rVV10 run on CI3F (Pnma) (remark: doubtful) finished: CBM effective mass = 1.54 m0